Calculated properties

## Ag3KTe2 (#12)
r2SCAN+rVV10 results
∂E_g/∂p: 0.5 meV/GPa
theoretical bandgap volume deformation potential α_V: -0.02 eV
theoretical hydrostatic deformation potential of the lowest direct gap (dE/d ln V): -0.85 eV
inverse volume compressibility: 31.3 GPa